Boltzmann transport at a constant relaxation time (r²SCAN's bands fitted to HSE06's, with spin-orbit coupling) predicts that Cu2TiSe3 [C2/m, no. 12] (temperature: 600, bands: hse06, doping: 19) has a Seebeck coefficient with 10¹⁹ electrons per cm³ at 600 K from the bands alone of -442 μV/K, a conductivity mass with 10¹⁹ electrons per cm³ at 600 K of 1.09 mₑ, a complexity factor with 10¹⁹ electrons per cm³ at 600 K of 1.7, a peak power factor with electrons at 600 K for 10 fs of 18.1 μW/(cm K²), a peak power factor with electrons at 600 K for 10 fs along the best axis of 37.0 μW/(cm K²) and a ratio of the best axis's peak power factor with electrons at 600 K to the worst axis's at that doping of 10.0.